Task: estimate the DFT (r2SCAN) result for Bi1 Ga1 O4 [Cmmm].
Answer: total magnetic moment 0.00 μB per formula unit

Task: estimate the DFT-PBE result for vanadium(II) selenide [P6₃mc] (remark: another spin order may be lower).
Answer: total magnetic moment 3.00 μB per formula unit

Q: What does DFT (r2SCAN) give for Ti4MnIr5 [P4/mmm]?
A: The total magnetic moment is 5.01 μB per formula unit.

Task: estimate the DFT (r2SCAN) result for IrCo3Ag [R3m] (remark: another spin order may be lower).
Answer: total magnetic moment 6.47 μB per formula unit

Task: estimate the DFT (r2SCAN) result for Sn3Ge5 [I4/mmm].
Answer: total magnetic moment 0.00 μB per formula unit

Q: What does DFT (r2SCAN) give for Al1 Co2 Cu5 [C2/m] (remark: another spin order may be lower)?
A: The total magnetic moment is 3.29 μB per formula unit.

Task: estimate the r2SCAN+rVV10 result for NiPS4 [C2/m].
Answer: total magnetic moment 1.00 μB per formula unit

Task: estimate the hybrid DFT (HSE06) result for Mn1 Rh2 Ta1 [P4/mmm] (remark: doubtful: it relaxed to a cell whose proportions differ from the given one's by over 8%; another spin order may be lower).
Answer: total magnetic moment 3.97 μB per formula unit